{"compound": "GaTaO4", "space_group": "C2/m", "method": "DFT (PBEsol)", "unit cell volume [Å³]": 301.2, "number of formula units Z": 4, "volume per atom [Å³]": 12.55}
{"compound": "Heusler NbCo₂Al", "space_group": "Fm-3m", "method": "PET-OMat-S (machine-learned potential)", "cell volume [Å³]": 212.7, "number of atoms in the cell": 16}
{"compound": "CaAgCdSi₂", "space_group": "I-4m2", "method": "rev-vdW-DF2", "volume of the conventional unit cell [Å³]": 200.8, "number of formula units Z": 2}
{"compound": "Zn₂GeSiP₄", "space_group": "I-4", "method": "r²SCANh", "unit cell volume [Å³]": 309.9, "number of formula units Z": 2, "volume per atom [Å³]": 19.37}
{"compound": "VNi₁₂Cu₃", "space_group": "P4/mmm", "method": "DFT (r2SCAN)", "unit cell volume [Å³]": 171.7, "number of atoms in the cell": 16}
{"compound": "Th₃Bi₄", "space_group": "I-43d", "method": "r²SCAN+rVV10", "unit-cell volume [Å³]": 888.7, "number of atoms in the cell": 28}
{"compound": "TiAsSe", "space_group": "C2/m", "method": "hybrid DFT (HSE06)", "cell volume V (12 atoms) [Å³]": 211.5, "volume per atom [Å³]": 17.63}
{"compound": "KFeO₂", "space_group": "I-42d", "method": "r²SCAN+U", "unit-cell volume [Å³]": 252.0, "number of atoms in the cell": 16}
{"compound": "MoNbS₂Se₂", "space_group": "P-6m2", "method": "PBE+D3(BJ)", "unit cell volume (6 atoms) [Å³]": 114.5}
{"compound": "Cu4ZnFeGe2S8", "space_group": "Amm2", "method": "DFT (r2SCAN)", "cell volume V (Z = 2) [Å³]": 590.7}
{"compound": "PbInO₂Cl", "space_group": "P4mm", "method": "r²SCAN+rVV10", "unit cell volume [Å³]": 100.9, "number of atoms in the cell": 5, "volume per atom [Å³]": 20.18}
{"compound": "CsKF₂", "space_group": "R-3m", "method": "PET-MAD-S 1.6 (machine-learned potential)", "volume of the conventional unit cell (hexagonal axes) [Å³]": 272.3, "number of formula units Z": 3}